CoGeS3 [Cc] was studied in DFT-r2SCAN, where its net magnetic moment equals 0.00 μB per formula unit.
Within r2SCAN+rVV10, NiMn2Te6 [P-31m] is found to have a net magnetic moment of 6.58 μB per formula unit.
Ti$_3$V$_2$Ge$_3$ [P6$_3$/mcm] was studied in r2SCAN+rVV10, where its net magnetic moment equals 0.00 μB per formula unit.
LiLuO$_2$ [C2/m] was studied in DFT-r2SCAN, where its net magnetic moment equals 0.00 μB per formula unit.